GaGeLaSn (Pmmm) by DFT (r2SCAN) => states at the Fermi level per eV per atom of its element (Ge 4s) 0.035, states at the Fermi level per eV per atom of its element (Ge 4p) 0.43